Simulation summary

| crystal | space group | functional | remark | result |
|---|---|---|---|---|
| WNb$_3$Te$_7$Se | R3m, rhombohedral | r²SCAN+rVV10 | - | magnetic moment per formula unit 0.85 μB |
| Li-Mg-Pt-Zn compound Li$_2$MgPt$_4$Zn | I4$_1$/amd, tetragonal | r²SCAN | - | total spin moment 0.00 μB/formula unit |
| Mg$_2$As$_2$O$_7$ | C2, monoclinic | r²SCAN | - | net magnetic moment 0.00 μB per formula unit |
| La3NiZn3 | Cmcm | r²SCAN | the magnetic order is undecided | net moment per formula unit 0.24 μB |
| MgOsSi (magnesium osmium silicide) | P4/nmm, tetragonal | r²SCAN | - | magnetic moment per formula unit 0.00 μB |
| CrFe5 | C2/m | r²SCAN | - | total spin moment 10.43 μB per formula unit |
| Cu$_2$AuV$_3$O$_{12}$ (copper gold vanadium oxide) | C2/c, monoclinic | r²SCAN+U | - | net moment 0.00 μB/formula unit |
| NiCu11Ge4 | P21/m | HSE06 | - | net magnetic moment per f.u. 0.00 μB |
| HfP$_2$O$_7$ | P2$_1$2$_1$2$_1$, orthorhombic | r²SCAN | - | net magnetic moment per f.u. 0.00 μB |
| ZnRbPO$_4$ | P2$_1$, monoclinic | r²SCAN | - | magnetic moment per formula unit 0.00 μB |
| LaTi$_7$N$_8$ (lanthanum titanium nitride) | Fm$\bar{3}$m, cubic | r²SCAN | - | total spin moment 0.00 μB/formula unit |
| W-Co compound WCo$_2$ | Fd$\bar{3}$m, cubic | r²SCAN+rVV10 | another spin order may be lower | magnetic moment 3.92 μB per formula unit |
| TlPd2Se3 | R-3m | PBEsol | - | total spin moment 0.00 μB/formula unit |
| Y-In-Al compound Y$_{12}$In$_3$Al | P4/mmm, tetragonal | r²SCAN | - | total magnetic moment 6.75 μB per formula unit |
| Y-Cu-Bi compound Y$_{12}$Cu$_5$Bi | Immm, orthorhombic | r²SCAN | - | magnetic moment 0.00 μB per formula unit |
| Sn$_{17}$Ge$_6$ (tin germanide) | I$\bar{4}$3m, cubic | r²SCAN | - | magnetic moment per formula unit 0.00 μB |